SevenNet-0 (machine-learned potential) predicts that the tantalum titanium tungsten nitride Ta<sub>2</sub>TiWN<sub>2</sub> (P2<sub>1</sub>/m) has a conventional cell volume of 152.2 Å³ and a number of atoms in the cell of 12. r2SCAN0 gives Ba3Y4O9 (R32) a conventional cell volume (hexagonal axes) of 808.8 Å³ and a number of formula units Z of 3. DFT-LDA predicts that KNa2Au3BiSb (R3m) has a conventional cell volume (hexagonal axes, 24 atoms) of 590.2 Å³ and a volume per atom of 24.59 Å³. r²SCAN gives the lithium magnesium scandium sulfide LiMg<sub>2</sub>ScS<sub>4</sub> (P2/m) a conventional cell volume of 141.0 Å³ and a number of atoms in the cell of 8.